First-principles data

PbBiTe₂ (R3̄m, #166) / r2SCAN+rVV10 / volume of the unit cell (hexagonal axes) 398.9 Å³ / number of formula units Z 3
Ti2SiB2 (P-6m2) / DFT-r2SCAN / volume of the unit cell (Z = 1) 56.40 Å³ / volume per atom 11.28 Å³
Zn₄NiAgGa₂ (P4/mmm, #123) / DFT-PBEsol / volume of the unit cell 116.7 Å³ / number of formula units Z 1
ZrPt₂S₄Te₂ (C2/m, #12) / r2SCAN+D3(BJ) / volume of the unit cell 414.7 Å³ / number of atoms in the cell 18
Zr3SeS5 (P31m) / r2SCAN+rVV10 / volume of the unit cell (Z = 1) 210.4 Å³
Ba₈YNi (P3̄m1, #164) / DFT-r2SCAN / volume of the unit cell 1098 Å³ / number of atoms in the cell 20 / volume per atom 54.91 Å³
Mg₄AgAu₃ (Im3̄m, #229) / DFT-r2SCAN / volume of the unit cell 279.8 Å³ / number of atoms in the cell 16
Ba₂SrAlGe₂ (Ibam, #72) / DFT-r2SCAN / volume of the unit cell (24 atoms) 798.2 Å³
BaNbP₂O₈ (P3̄m1, #164) / DFT-r2SCAN / volume of the unit cell (Z = 1) 176.4 Å³
Sr₂Pt₃O₈ (R3̄m, #166) / DFT-r2SCAN / volume of the unit cell (hexagonal axes) 558.1 Å³ / number of atoms in the cell 39
ScAlGe (Cmcm, #63) / DFT-PBEsol / volume of the unit cell (Z = 4) 210.7 Å³ / volume per atom 17.56 Å³
SrGa₂O₄ (Fd3̄m, #227) / DFT-PBEsol / volume of the unit cell 702.9 Å³ / number of atoms in the cell 56
CsBrF₂ (P6₃/mmc, #194) / PET-MAD-S 1.6 (machine-learned potential) / volume of the unit cell (Z = 2) 247.1 Å³
CaSn₂ (P3̄m1, #164) / DFT-PBEsol / volume of the unit cell 88.05 Å³ / number of formula units Z 1
In₂AlGaSbAs₃ (Cm, #8) / rev-vdW-DF2 / volume of the unit cell 442.1 Å³ / number of formula units Z 2
BaUSb₂N (P4/nmm, #129) / DFT-r2SCAN / volume of the unit cell 271.3 Å³ / number of atoms in the cell 10 / volume per atom 27.13 Å³
Cs₂KCdF₆ (C2/m, #12) / N12 / volume of the unit cell (Z = 2) 405.0 Å³ / volume per atom 20.25 Å³
löllingite (FeAs₂) / rSCAN / volume of the unit cell 89.71 Å³ / number of formula units Z 2
CuAu-I-type MnPd / DFT-PBEsol (remark: not the ground state) / volume of the unit cell 28.85 Å³ / number of formula units Z 1
BaPbTi2O6 (Pmm2) / DFT-r2SCAN / volume of the unit cell (Z = 1) 129.4 Å³
Al₂CrS₄ (P4₂/mcm, #132) / r2SCAN+rVV10 / volume of the unit cell 305.9 Å³ / number of formula units Z 2
Hf₃FeZn (Fmmm, #69) / DFT-r2SCAN / volume of the unit cell (Z = 8) 734.8 Å³ / volume per atom 18.37 Å³
ScNb₂Pd₉ (P4/mmm, #123) / DFT-r2SCAN / volume of the unit cell 185.2 Å³ / number of formula units Z 1
zinc blende InSb (F4̄3m, #216) / DFT-PBEsol / volume of the unit cell 277.1 Å³ / number of atoms in the cell 8 / volume per atom 34.64 Å³
CrCoB₂ (I4̄m2, #119) / DFT-PBE / volume of the unit cell 129.1 Å³ / number of formula units Z 4 / volume per atom 8.070 Å³
Ti3O (R-3c) / DFT (LDA) / volume of the unit cell (hexagonal axes) 309.4 Å³ / number of formula units Z 6
Bi (P4/nmm, #129) / DFT-PBE / volume of the unit cell 69.73 Å³ / number of atoms in the cell 2 / volume per atom 34.86 Å³
Ni₃Fe (Pmmm, #47) / PET-OMat-S (machine-learned potential) / volume of the unit cell (Z = 1) 43.97 Å³ / volume per atom 10.99 Å³
BiInSe₂I (R3m, #160) / r2SCAN+rVV10 / volume of the unit cell (hexagonal axes) 976.2 Å³ / number of atoms in the cell 30
Sn₃Ge (Cc, #9) / DFT-PBEsol / volume of the unit cell 453.9 Å³ / number of formula units Z 4
CaGeTe₂ (Fd3̄m, #227) / PET-OMAD-S (machine-learned potential) / volume of the unit cell 1849 Å³ / number of atoms in the cell 64 / volume per atom 28.88 Å³
Ag₂HgSnS₄ (I4̄2m, #121) / r2SCAN+rVV10 / volume of the unit cell (Z = 2) 389.0 Å³